Within r2SCAN+rVV10, orthorhombic At₃CaK in No. 63 is found to have a principal component of the electric field gradient at the potassium site of 0.42 ×10²¹ V/m², a (Vxx − Vyy)/Vzz at the K site of 0.11, a modulus of the potassium nuclear quadrupole coupling e²Qq/h of 0.607 MHz, a highest nuclear quadrupole resonance frequency of potassium of 0.304 MHz, a principal component of the electric field gradient at the calcium site of 0.28 ×10²¹ V/m² and a (Vxx − Vyy)/Vzz at the Ca site of 0.42.
orthorhombic Au₅Pd₆Sn in No. 71 was studied in DFT-r2SCAN, where its Drude plasma energy ħΩ_p equals 5.46 eV, its root mean square (RMS) electron velocity on the Fermi surface equals 8.56 ×10⁵ m/s, its resistivity–mean free path product (ρλ) equals 14.6 ×10⁻¹⁶ Ω m², its ħω_p,min equals 5.18 eV, its plasma frequency along the direction where it is highest equals 5.96 eV and its product of bulk resistivity and mean free path (ρ0λ) along the optimal axis equals 12.4 ×10⁻¹⁶ Ω m².
Within DFT-r2SCAN, monoclinic GeRu₂Zn₆ in No. 12 is found to have a Drude plasma energy ħΩ_p of 4.33 eV, a root mean square (RMS) electron velocity on the Fermi surface of 5.02 ×10⁵ m/s, a resistivity–mean free path product (ρλ) of 14.7 ×10⁻¹⁶ Ω m², a ħω_p,min of 2.71 eV, a plasma frequency along the direction where it is highest of 5.90 eV and a product of bulk resistivity and mean free path (ρ0λ) along the optimal axis of 8.61 ×10⁻¹⁶ Ω m².
Within DFT-r2SCAN, orthorhombic Au₇Sb₃ in No. 71 is found to have a shortest Au–Sb bond length of 2.76 Å and a minimum Au–Au interatomic distance of 2.78 Å.
FePd5Cu4 in P4/mmm was studied in DFT-r2SCAN, where its formation energy equals -0.14 eV/atom.
Within DFT-r2SCAN, the (2 1 1) face of cubic AlCo₂W in No. 225 is found to have an E_vac − EF of 4.41 eV.
Within DFT-r2SCAN, tetragonal YZn₈ in No. 139 is found to have a volume-normalized absorption cross section of a small nanosphere in water (400–700 nm) of 9.7 μm²/μm³ and a volume-normalized absorption cross section of a small nanosphere in water (700–1350 nm) of 2.2 μm²/μm³.
monoclinic AsNSr₂Zn in No. 11 was studied in DFT-r2SCAN, where its formation energy equals -1.00 eV/atom.
hexagonal GaN₃Ti₄ in No. 194 was studied in r2SCAN+DMFT at 600 K, paramagnetic, where its DMFT mass renormalization equals 1.17, its linear specific-heat coefficient γ (DMFT, per f.u.) equals 4.5 mJ/(mol K²), its instantaneous on-site magnetic moment m_inst (DMFT) equals 1.507 μB, its local magnetic moment at long times in dynamical mean-field theory equals 0.09 μB and its paramagnetic DMFT band gap equals 0.0 eV.
The vacancy–F complex (V_In–F_O) in bixbyite In₂O₃ in No. 206 was studied in DFT-HSE06 (remark: shallow levels aren't counted), where its most negative stable charge state equals -2 e.
Within DFT-r2SCAN, the (112̄0) face of hexagonal CaHg₂ in No. 191 (9.8 Å film) is found to have an E_vac − EF of 3.83 eV.
ScZn2 in P-3m1 was studied in DFT-r2SCAN, where its bulk resistivity × MFP, c direction equals 9.988 10⁻¹⁶ Ω m².